Computed values

Formula, Symmetry, Functional, Unit cell volume [Å³], Number of formula units Z
Cu4AlSn, F-43m, PET-MAD-S 1.6 (machine-learned potential), 334.6, 4